formula, space group, case, method, result
tetragonal WPt2Cu, P4/mmm, under biaxial strain of -0.75% in the (100) plane, PET-OMAD-S (machine-learned potential), lowest optical phonon at the zone centre (negative if imaginary) 100.5 cm⁻¹
monoclinic LaIrO4, P21/c, -, r2SCANh, magnetic moment 0.0 μB per atom
hexagonal Ti2V4Mo3C9, P-6m2, -, r2SCAN, density 6.59 g/cm³; energy above competing phases 79 meV/atom; cohesive energy 6.80 eV/atom; states at Fermi level 0.25 per eV per atom
C13H17NO3, Cc, -, r2SCAN+rVV10, field gradient Vzz (N) -6.88 ×10²¹ V/m²; field gradient's asymmetry (N) 0.50; quadrupole coupling size (N) 3.40 MHz; highest NQR line (N) 2.98 MHz